Simulation summary

Crystal, Space group, Functional, Result
C14H9F3N3, P-1, r²SCAN+rVV10, E above hull 354 meV/atom; cohesive energy 5.21 eV/atom; density 1.57 g/cm^3
Pa2FeGeO8, "Cmmm, no. 65", r²SCAN+U, effective electron mass in the c direction 4.3 m_e; m_e* along a 5.0 m_e